Computed values

Q: What does DFT (r2SCAN) give for Ir [P63/mmc]?
A: The bulk modulus is 378 GPa.
In experiments on Ir (fcc, Fm-3m), the bulk modulus is 341 GPa (300 K, neon pressure medium, to 70 GPa, XRD compression).

Task: estimate the DFT (r2SCAN) result for Ge5Se6 [C2/m].
Answer: bulk modulus 38 GPa

Task: estimate the MACE-MPA-0 (machine-learned potential) result for OTaTi$_{3}$ [Pm$\bar{3}$m].
Answer: bulk modulus 141 GPa

Q: What does r2SCAN+rVV10 give for C$_{12}$H$_{14}$Cu$_{3}$N$_{16}$O$_{6}$ [P$\bar{1}$]?
A: The bulk modulus is 17 GPa.

Q: What does DFT-PBEsol give for CsCl-type CsI [Pm$\bar{3}$m]?
A: The bulk modulus is 13 GPa.
Measurements on it find a bulk modulus of 12.5 GPa (CsCl type, 300 K, adiabatic, from measured single-crystal constants, ultrasonic pulse).

Task: estimate the r2SCAN+rVV10 result for Y2SbTe [R-3m].
Answer: bulk modulus 66 GPa

Q: What does DFT (r2SCAN) give for CePtSn [P-62m]?
A: The bulk modulus is 103 GPa.

Q: What does DFT (r2SCAN) give for FeSi$_{2}$TiY$_{2}$ [P$\bar{4}$m2]?
A: The bulk modulus is 92 GPa.